{"compound": "NiYSi", "space_group": "P-6m2, hexagonal", "method": "DFT (r2SCAN)", "volume [Å³ per atom]": 18.2}
{"compound": "HfAlLaCaO6", "space_group": "P2_1, monoclinic", "method": "DFT (r2SCAN)", "density [g/cm³]": 6.70, "energy above competing phases [meV/atom]": 40, "cohesive energy [eV/atom]": 6.90}
{"compound": "ThTcSi", "space_group": "P4/nmm", "method": "DFT (r2SCAN)", "density [g/cm³]": 9.45, "energy above competing phases [meV/atom]": -14, "cohesive energy [eV/atom]": 6.28, "states at Fermi level [per eV per atom]": 0.93}
{"compound": "NiFe6V5", "space_group": "Immm, orthorhombic", "method": "DFT (r2SCAN)", "resistivity times mean free path along worst axis [×10⁻¹⁶ Ω m²]": 18.0, "spin polarisation of current [%]": 32}